r2SCAN shifted to the HSE06 gap predicts that Na6CuF8 in I4/mmm has an optical absorption edge at 1 μm⁻¹ (direct transitions only) of 4.54 eV, a calculated absorption onset relative to the band gap of 0.05 eV, an optical absorption edge at 10 μm⁻¹ (direct transitions only) of 8.17 eV, a 589 nm absorption coefficient due to k-conserving transitions of 0.00 per μm and an ideal solar cell efficiency η (thickness L = 0.5 μm, direct absorption) of 0.0 %.
r2SCAN shifted to the HSE06 gap gives Al(H$_{2}$PO$_{2}$)$_{3}$ in C2/c, no. 15 an optical absorption edge at 1 μm⁻¹ (direct transitions only) of 7.68 eV, a calculated absorption onset relative to the band gap of 0.29 eV, an optical absorption edge at 10 μm⁻¹ (direct transitions only) of 7.97 eV, a 589 nm absorption coefficient due to k-conserving transitions of 0.00 per μm and an ideal solar cell efficiency η (thickness L = 0.5 μm, direct absorption) of 0.0 %.
r2SCAN shifted to the HSE06 gap predicts that CaAgAsO$_{4}$ in Cmcm, no. 63 has an optical absorption edge at 1 μm⁻¹ (direct transitions only) of 4.26 eV, a calculated absorption onset relative to the band gap of 1.14 eV, an optical absorption edge at 10 μm⁻¹ (direct transitions only) of 5.43 eV, a 589 nm absorption coefficient due to k-conserving transitions of 0.00 per μm and an ideal solar cell efficiency η (thickness L = 0.5 μm, direct absorption) of 0.0 %.
r2SCAN+U+rVV10 shifted to the HSE06 gap gives Mn$_{2}$Sb$_{3}$O$_{5}$I$_{3}$ in P$\bar{1}$, no. 2 an optical absorption edge at 1 μm⁻¹ (direct transitions only) of 3.07 eV, a calculated absorption onset relative to the band gap of 0.30 eV, an optical absorption edge at 10 μm⁻¹ (direct transitions only) of 3.34 eV, a 589 nm absorption coefficient due to k-conserving transitions of 0.00 per μm and an ideal solar cell efficiency η (thickness L = 0.5 μm, direct absorption) of 4.9 %.